Calculated properties

HfTaMoO6 (P-31c), at 300 K
functional: r2SCAN+U
κ_lat: 12 W/m·K
isotopically pure lattice thermal conductivity: 12 W/m·K
lattice thermal conductivity including grain-boundary scattering (100 nm grains): 6.1 W/m·K
lattice thermal diffusivity α_L: 4.4 mm²/s
volumetric specific heat at constant volume: 2.60 MJ/(m³ K)
heat-capacity-weighted phonon–phonon linewidth in per cent of frequency: 1.8

CaCuGe2O6 (P2_1/c, No. 14), at a temperature of 600 K
functional: r²SCAN
a-axis phonon thermal conductivity κ_ph: 2.0 W/m·K
phonon thermal conductivity along b: 1.9 W/m·K
lattice thermal conductivity along [001]: 2.4 W/m·K

Mg2TaN3 (Cmc2_1, No. 36), at a temperature of 300 K
functional: r²SCAN
a-axis phonon thermal conductivity κ_ph: 31 W/m·K
phonon thermal conductivity along b: 32 W/m·K
lattice thermal conductivity along [001]: 38 W/m·K

BaP8 (P-1, No. 2), at a temperature of 600 K
functional: r²SCAN
a-axis phonon thermal conductivity κ_ph: 1.5 W/m·K
phonon thermal conductivity along b: 1.6 W/m·K
lattice thermal conductivity along [001]: 1.9 W/m·K

ordered NiGe0.75Si0.25 (P2_1/m, No. 11), at a temperature of 600 K
functional: r²SCAN
remark: metallic, and in good metals electrons carry most of the heat; by PBEsol, their part is 69 W/(m K) at 300 K; the lattice part leaves out scattering by electrons, so may be too high
κ_lat: 3.1 W/m·K
isotopically pure lattice thermal conductivity: 3.2 W/m·K
lattice thermal conductivity including grain-boundary scattering (100 nm grains): 2.6 W/m·K
lattice thermal diffusivity α_L: 1.0 mm²/s
volumetric specific heat at constant volume: 3.13 MJ/(m³ K)
heat-capacity-weighted phonon–phonon linewidth in per cent of frequency: 3.0

NiSbAsO6 (P-31c, No. 163), at a temperature of 300 K
functional: r2SCAN+U
a-axis phonon thermal conductivity κ_ph: 15 W/m·K
phonon thermal conductivity along b: 15 W/m·K
lattice thermal conductivity along [001]: 9.3 W/m·K

BiRh3O6 (Cmmm, No. 65), at a temperature of 600 K
functional: r²SCAN
remark: metallic, and in good metals electrons carry most of the heat; the lattice part leaves out scattering by electrons, so may be too high
a-axis phonon thermal conductivity κ_ph: 8.5 W/m·K
phonon thermal conductivity along b: 8.4 W/m·K
lattice thermal conductivity along [001]: 9.1 W/m·K

CuAs2O4 (P4_2/mbc, No. 135), at a temperature of 300 K
functional: r²SCAN
κ_lat: 2.1 W/m·K
isotopically pure lattice thermal conductivity: 2.2 W/m·K
lattice thermal conductivity including grain-boundary scattering (100 nm grains): 2.0 W/m·K
lattice thermal diffusivity α_L: 0.99 mm²/s
volumetric specific heat at constant volume: 2.15 MJ/(m³ K)
heat-capacity-weighted phonon–phonon linewidth in per cent of frequency: 5.2

monoclinic PrSc3(BO3)4, at a temperature of 300 K
functional: r²SCAN
κ_lat: 3.2 W/m·K
isotopically pure lattice thermal conductivity: 3.2 W/m·K
lattice thermal conductivity including grain-boundary scattering (100 nm grains): 2.8 W/m·K
lattice thermal diffusivity α_L: 1.3 mm²/s
volumetric specific heat at constant volume: 2.39 MJ/(m³ K)
heat-capacity-weighted phonon–phonon linewidth in per cent of frequency: 2.0

SrTaO2N (Cc, No. 9), at a temperature of 600 K
functional: r²SCAN
κ_lat: 2.7 W/m·K
isotopically pure lattice thermal conductivity: 2.7 W/m·K
lattice thermal conductivity including grain-boundary scattering (100 nm grains): 2.5 W/m·K
lattice thermal diffusivity α_L: 0.92 mm²/s
volumetric specific heat at constant volume: 2.94 MJ/(m³ K)
heat-capacity-weighted phonon–phonon linewidth in per cent of frequency: 5.6

CdBeO2 (I-42d, No. 122), at a temperature of 600 K
functional: r²SCAN
a-axis phonon thermal conductivity κ_ph: 4.4 W/m·K
phonon thermal conductivity along b: 4.4 W/m·K
lattice thermal conductivity along [001]: 4.1 W/m·K

Cu6SnWS8 (F-43m, No. 216), at a temperature of 600 K
functional: r²SCAN
κ_lat: 3.0 W/m·K
isotopically pure lattice thermal conductivity: 3.0 W/m·K
lattice thermal conductivity including grain-boundary scattering (100 nm grains): 1.8 W/m·K
lattice thermal diffusivity α_L: 1.5 mm²/s
volumetric specific heat at constant volume: 2.05 MJ/(m³ K)
heat-capacity-weighted phonon–phonon linewidth in per cent of frequency: 6.4

La3SbO3 (C2/m, No. 12), at a temperature of 600 K
functional: r²SCAN
a-axis phonon thermal conductivity κ_ph: 1.1 W/m·K
phonon thermal conductivity along b: 1.9 W/m·K
lattice thermal conductivity along [001]: 1.1 W/m·K

La2CuZnAs2O2 (P-4m2, No. 115), at a temperature of 600 K
functional: r²SCAN
remark: metallic, and in good metals electrons carry most of the heat; the lattice part leaves out scattering by electrons, so may be too high
κ_lat: 2.3 W/m·K
isotopically pure lattice thermal conductivity: 2.4 W/m·K
lattice thermal conductivity including grain-boundary scattering (100 nm grains): 1.9 W/m·K
lattice thermal diffusivity α_L: 1.1 mm²/s
volumetric specific heat at constant volume: 2.17 MJ/(m³ K)
heat-capacity-weighted phonon–phonon linewidth in per cent of frequency: 6.3

Zn2MnTa2O8 (C2/c, No. 15), at a temperature of 600 K
functional: r2SCAN+U
κ_lat: 2.3 W/m·K
isotopically pure lattice thermal conductivity: 2.3 W/m·K
lattice thermal conductivity including grain-boundary scattering (100 nm grains): 2.0 W/m·K
lattice thermal diffusivity α_L: 0.69 mm²/s
volumetric specific heat at constant volume: 3.33 MJ/(m³ K)
heat-capacity-weighted phonon–phonon linewidth in per cent of frequency: 5.7

Ba2Cu2ZrS5 (C2/m), at 300 K
functional: r²SCAN
κ_lat: 2.1 W/m·K
isotopically pure lattice thermal conductivity: 2.1 W/m·K
lattice thermal conductivity including grain-boundary scattering (100 nm grains): 1.6 W/m·K
lattice thermal diffusivity α_L: 1.2 mm²/s
volumetric specific heat at constant volume: 1.73 MJ/(m³ K)
heat-capacity-weighted phonon–phonon linewidth in per cent of frequency: 4.1

brownmillerite Ca2Fe2O5, at a temperature of 300 K
functional: r2SCAN+U
a-axis phonon thermal conductivity κ_ph: 3.3 W/m·K
phonon thermal conductivity along b: 3.9 W/m·K
lattice thermal conductivity along [001]: 3.7 W/m·K

Ba3Cu2O4F2 (I4/mmm, No. 139), at a temperature of 300 K
functional: r²SCAN
a-axis phonon thermal conductivity κ_ph: 4.5 W/m·K
phonon thermal conductivity along b: 4.5 W/m·K
lattice thermal conductivity along [001]: 1.8 W/m·K

Cu3TaTeSe2S (Cm), at 300 K
functional: r²SCAN
κ_lat: 4.4 W/m·K
isotopically pure lattice thermal conductivity: 4.4 W/m·K
lattice thermal conductivity including grain-boundary scattering (100 nm grains): 2.4 W/m·K
lattice thermal diffusivity α_L: 2.6 mm²/s
volumetric specific heat at constant volume: 1.69 MJ/(m³ K)
heat-capacity-weighted phonon–phonon linewidth in per cent of frequency: 2.0

CaMg14CoO16 (P4/mmm), at 600 K
functional: r2SCAN+U
a-axis phonon thermal conductivity κ_ph: 10 W/m·K
phonon thermal conductivity along b: 10 W/m·K
lattice thermal conductivity along [001]: 9.5 W/m·K

MgInF5 (C2/c, No. 15), at a temperature of 300 K
functional: r²SCAN
κ_lat: 3.1 W/m·K
isotopically pure lattice thermal conductivity: 3.1 W/m·K
lattice thermal conductivity including grain-boundary scattering (100 nm grains): 2.6 W/m·K
lattice thermal diffusivity α_L: 1.2 mm²/s
volumetric specific heat at constant volume: 2.64 MJ/(m³ K)
heat-capacity-weighted phonon–phonon linewidth in per cent of frequency: 4.7

Na3Mn2SbO6 (C2/m, No. 12), at a temperature of 600 K
functional: r2SCAN+U
a-axis phonon thermal conductivity κ_ph: 3.1 W/m·K
phonon thermal conductivity along b: 3.0 W/m·K
lattice thermal conductivity along [001]: 2.3 W/m·K

half-Heusler YAuSn (F-43m), at 600 K
functional: r²SCAN
κ_lat: 2.7 W/m·K
isotopically pure lattice thermal conductivity: 2.7 W/m·K
lattice thermal conductivity including grain-boundary scattering (100 nm grains): 1.7 W/m·K
lattice thermal diffusivity α_L: 1.6 mm²/s
volumetric specific heat at constant volume: 1.64 MJ/(m³ K)
heat-capacity-weighted phonon–phonon linewidth in per cent of frequency: 2.2

MgVO3 (Cmcm, No. 63), at a temperature of 600 K
functional: r2SCAN+U
a-axis phonon thermal conductivity κ_ph: 6.1 W/m·K
phonon thermal conductivity along b: 4.4 W/m·K
lattice thermal conductivity along [001]: 6.3 W/m·K